At the PBEsol level, corundum-type titanium(III) oxide (space group R-3c) shows a unit cell volume (hexagonal axes, 30 atoms) of 305.5 Å³. According to MS1, MgIn2O4 (magnesium indium oxide) (space group Cmce) has a unit cell volume of 350.2 Å³ and a number of atoms in the cell of 28. According to rev-vdW-DF2, Al3AsB3N5 (space group P3m1) has a unit cell volume (Z = 1) of 154.6 Å³. At the rVV10 level, Mo3NbSe8 (space group Pmm2) shows a unit cell volume of 259.8 Å³ and a number of atoms in the cell of 12. According to PET-OMAD-S (machine-learned potential), TaMoAsBi (space group Imm2) (remark: doubtful: it relaxed to a cell whose proportions differ from the given one's by over 8%) has a unit cell volume of 155.2 Å³ and a number of atoms in the cell of 8. According to SevenNet-0 (machine-learned potential), SrFe2As2 (Sr-122) (space group I4/mmm) has a unit cell volume (10 atoms) of 184.1 Å³. At the r2SCAN level, CrO6Rh2 (space group P-31m) shows a unit cell volume (Z = 1) of 89.01 Å³. According to PBEsol, HfTi5N6 (space group C2/m) has a unit cell volume of 233.0 Å³ and a number of atoms in the cell of 24. According to r2SCAN+U, O4TaTi (space group P21/c) has a unit cell volume of 137.2 Å³ and a number of atoms in the cell of 12. According to PBEsol, NiY (space group Cmcm) has a unit cell volume of 154.4 Å³, a number of formula units Z of 4 and a volume per atom of 19.30 Å³. At the r2SCAN level, CdSn3Sr2 (space group Cm) shows a unit cell volume (12 atoms) of 364.1 Å³. At the HSEsol level, AsAu2K (space group I41/amd) shows a unit cell volume (16 atoms) of 516.0 Å³. According to PET-OMAD-S+D3(BJ) (machine-learned potential), Cs2HI (space group P4/mbm) has a unit cell volume of 298.1 Å³, a number of formula units Z of 2 and a volume per atom of 37.26 Å³. At the AM05 level, ordered AlAs0.5Sb0.5 (space group P4/nmm) shows a unit cell volume (8 atoms) of 163.5 Å³. According to vdW-DF, Bi2S2Te (space group C2/m) has a unit cell volume of 321.9 Å³, a number of formula units Z of 2 and a volume per atom of 32.19 Å³. At the PBEsol level, NiSSe (space group P213) shows a unit cell volume (Z = 4) of 183.1 Å³. According to r2SCAN+rVV10, KHgSbBr6 (space group P312) has a unit cell volume (9 atoms) of 312.7 Å³. According to r2SCAN, Fe4NbNi (space group F-43m) has a unit cell volume (24 atoms) of 302.6 Å³. At the r2SCAN+rVV10 level, MoP2 (molybdenum diphosphide) (space group Pnnm) shows a unit cell volume (Z = 2) of 100.0 Å³. At the PET-MAD-S 1.6+D3(BJ) (machine-learned potential) level, cubic perovskite cesium calcium chloride (space group Pm-3m) shows a unit cell volume (5 atoms) of 155.1 Å³. According to r2SCAN, V3Ga2N (space group P4132) has a unit cell volume (Z = 4) of 282.0 Å³. At the r2SCAN level, HfTaNbC3 (space group C2/c) shows a unit cell volume (Z = 8) of 554.9 Å³. At the PET-OMat-S (machine-learned potential) level, CaPtSiGe2 (space group I4mm) shows a unit cell volume of 194.9 Å³ and a number of atoms in the cell of 10. According to BEEF-vdW, Au2Cu (space group C2/m) has a unit cell volume of 99.39 Å³, a number of formula units Z of 2 and a volume per atom of 16.57 Å³. According to AM05, CdNaO2Rb (space group C2/m) has a unit cell volume (20 atoms) of 377.0 Å³. According to r2SCAN+rVV10, KLi2O2Rb (space group Pcca) has a unit cell volume of 361.9 Å³ and a number of formula units Z of 4. According to PBEsol, Fe2Co (space group Fmmm) has a unit cell volume of 131.4 Å³, a number of formula units Z of 4 and a volume per atom of 10.95 Å³. At the r2SCAN level, BaCa2Cu2Si2 (space group R-3m) shows a unit cell volume (hexagonal axes, Z = 3) of 561.5 Å³. At the PBE+D3(BJ) level, MoN (space group F-43m) shows a unit cell volume of 98.00 Å³ and a number of atoms in the cell of 8. According to PBEsol, LaLuO3 (lanthanum lutetium oxide) (space group P3m1) has a unit cell volume of 71.43 Å³ and a number of atoms in the cell of 5. At the r2SCAN level, B6HfTaY (space group P6mm) shows a unit cell volume (9 atoms) of 91.80 Å³. According to r2SCAN, Ba2ThHfO6 (space group R-3) has a unit cell volume (hexagonal axes, 30 atoms) of 492.6 Å³.